First-principles data

1. CeBi2O4Br (P4/mmm): r2SCAN+U unsigned on-site spin magnetic moment (Ce, w/ SOC) 0.78 Bohr magnetons
2. AsB2Ru5Sc2 (P4/mbm, tetragonal): r2SCAN per-atom electron population of the occupied As(4s) states 1.5, mean energy of the filled arsenic 4s states measured from the Fermi level -12.53 eV, per-atom electron population of the occupied As(4p) states 3.4, mean energy of the filled arsenic 4p states measured from the Fermi level -4.93 eV
3. CFe2 (Pnnm, orthorhombic): r2SCAN log-log slope of magnetic moment versus volume 0.68, bulk modulus −V(∂P/∂V) 238 GPa
4. CoF4Pb (I4_1/a, tetragonal): r2SCAN+U net magnetic moment μ 0.00 Bohr magnetons per atom
5. Cu2(SeO3)2·H2O (P21/c): r2SCAN saturation magnetic polarisation Js 0.076 T
6. As2CuGa3Te2 (P-4m2, tetragonal), arsenic vacancy defect (VAs), in the growth that favours it most: r2SCAN+rVV10 with HSE06 band edges ΔEf(q = -3) with the Fermi energy at the VBM 4.03 eV
7. BaZrO3 (Imma): r2SCAN Ba phonon band center 96 cm-1, Zr phonon band center 232 cm-1, O phonon band center 356 cm-1
8. Nb4Mo2Si3Ge (Imma): PBEsol V/N 15.3 Å^3/atom
9. Ga2O6Sr3 (I4/mmm, tetragonal): r2SCAN calculated lowest direct band-gap energy E_dir 2.544 eV
10. Hf10Ga3Sb3 (P-62m): r2SCAN D(EF) 0.44 per eV per atom
11. Cu2O (Pn-3m, cubic), +1.5% shear strain between [110] and [001]: r2SCAN+D3(BJ)-ATM strain energy 0.048 meV per atom, τ_shear 0.081 GPa
12. S3Sc2 (C2/c, monoclinic): r2SCAN specific heat cv at 298 K 0.602 J g⁻¹ K⁻¹
13. FeTe (Fm-3m, cubic): MS2 (remark: not the ground state) net magnetic moment μ 1.43 Bohr magnetons per atom
14. Mo2TaTi6 (C2/m, monoclinic): r2SCAN elastic constant C46 6.6 GPa
15. IrBrF2 (C2/m), 193Ir Mössbauer spectrum: r2SCAN+rVV10 Ir isomer shift relative to Ir metal -2.32 mm/s
16. CaS8Zr4 (R-3m, rhombohedral): r2SCAN Bader volume averaged over Ca sites 13.5 Å³, Bader volume averaged over Zr sites 12.7 Å³, Bader volume averaged over S sites 30.1 Å³